Calculated properties

With DFT (r2SCAN), we obtain for Co3 Mn1 N1 [Pm-3m, No. 221] a density of 7.76 g/cm^3, a formation energy with respect to competing phases of 86 meV/atom, a cohesive energy (E_coh) of 4.59 eV atom⁻¹ and a density of states at the Fermi level of 0.22 per eV per atom.